Calculated properties

plattnerite (PbO$_{2}$); rSCAN; cell volume: 85.23 Å³; number of atoms in the cell: 6; volume per atom: 14.21 Å³
CaTiSe3 in Pm-3m; r2SCAN+rVV10; unit-cell volume (Z = 1): 121.9 Å³
ordered Sn$_{0.25}$Ge$_{0.75}$O$_{2}$ in Cmmm, No. 65; r2SCAN+D3(BJ); volume of the unit cell (24 atoms): 239.7 Å³; volume per atom: 9.989 Å³
NbZrSTe$_{3}$ in P3m1, No. 156; DFT (LDA); unit cell volume (Z = 1): 143.5 Å³
tantalum germanide TaGe$_{2}$ in Pnma, No. 62; DFT-r2SCAN; conventional cell volume: 202.0 Å³; number of formula units Z: 4
Nb3Ag2 in I4/mmm; DFT-PBEsol; cell volume V: 172.0 Å³; number of formula units Z: 2
HgSb2S4 in C2/m; BEEF-vdW; unit cell volume: 764.6 Å³; number of formula units Z: 4; volume per atom: 27.31 Å³
trirutile Al$_{2}$TeO$_{6}$; DFT-HSE06; unit cell volume (18 atoms): 172.3 Å³; volume per atom: 9.570 Å³
LuNi intermetallic in Pnma, No. 62; DFT-r2SCAN; unit cell volume (Z = 4): 147.4 Å³
MoPdTe4 in P21/c; DFT-r2SCAN; volume of the conventional unit cell: 293.4 Å³; number of atoms in the cell: 12
KIn2Sb2 in C2/m; r2SCAN+rVV10; unit cell volume: 337.4 Å³; number of atoms in the cell: 10
C$_{2}$N$_{2}$Se in Cmce, No. 64; r2SCAN+rVV10; volume of the conventional unit cell: 806.8 Å³; number of formula units Z: 8
ThCs2Br6 in Fm-3m; DFT-HSE06; unit-cell volume: 1518 Å³; number of atoms in the cell: 36
CuAu-I InAlAs$_{2}$; HSE06+D3; unit cell volume: 98.08 Å³; number of formula units Z: 1
cobalt nickel silicide CoNiSi$_{2}$ in Pmc2$_{1}$, No. 26; DFT-PBEsol; unit-cell volume (Z = 2): 92.73 Å³
barium calcium tantalum oxide Ba$_{3}$CaTa$_{2}$O$_{9}$ in P-3m1, No. 164; CHGNet 0.3.0 (machine-learned potential); unit cell volume: 228.1 Å³; number of formula units Z: 1; volume per atom: 15.21 Å³
Ru$_{7}$Rh intermetallic in P-6m2, No. 187; DFT-r2SCAN; unit cell volume: 108.1 Å³; number of atoms in the cell: 8
Mg$_{2}$GeSe$_{4}$ in Fd-3m, No. 227; DFT-HSE06; cell volume (Z = 8): 1278 Å³
Sn$_{4}$PbSeTe$_{4}$ in R3m, No. 160; SevenNet-0 (machine-learned potential); cell volume V (hexagonal axes, Z = 3): 971.1 Å³
Cd$_{2}$SiTe$_{4}$ in I-42m, No. 121; HSEsol; unit cell volume (Z = 2): 468.7 Å³
MgO in P63mc; BLYP; unit cell volume (Z = 4): 99.04 Å³
YHfNbAl intermetallic in Pmm2, No. 25; DFT-PBE; unit cell volume: 86.42 Å³; number of formula units Z: 1
CaInSn intermetallic in P6$_{3}$/mmc, No. 194; DFT-PBEsol; cell volume V: 156.0 Å³; number of formula units Z: 2
LiAgGa$_{2}$ intermetallic in P2/m, No. 10; DFT-PBEsol; conventional cell volume (12 atoms): 188.5 Å³; volume per atom: 15.71 Å³
alunite (KAl$_{3}$(SO$_{4}$)$_{2}$(OH)$_{6}$); DFT-r2SCAN; unit cell volume (hexagonal axes, 78 atoms): 730.1 Å³; volume per atom: 9.360 Å³
ordered AlP$_{0.5}$Sb$_{0.5}$ in R3m, No. 160; SevenNet-l3i5 (machine-learned potential); volume of the conventional unit cell (hexagonal axes): 603.7 Å³; number of atoms in the cell: 24
IrRh$_{3}$Co$_{4}$Al$_{8}$ intermetallic in P4/mmm, No. 123; BEEF-vdW; cell volume: 204.1 Å³; number of atoms in the cell: 16
Ca6Fe2Sn7 in C2/m; DFT-r2SCAN; unit cell volume (Z = 2): 813.0 Å³
PbFCl-type SrFBr; DFT-r2SCAN; volume of the unit cell: 132.3 Å³; number of atoms in the cell: 6; volume per atom: 22.05 Å³
strontium nickel ruthenium silicide SrNiRuSi$_{2}$ in I-4m2, No. 119; DFT-PBEsol; cell volume V: 168.2 Å³; number of formula units Z: 2
NbTi3Ge2 in I4mm; vdW-DF3-opt2; cell volume V (12 atoms): 192.5 Å³
TlSeS in C2, No. 5; r2SCAN+rVV10; volume of the conventional unit cell (12 atoms): 340.8 Å³